1. Bi2Po2Te (space group R3m): r2SCAN+rVV10 net magnetic moment 0.00 μB per formula unit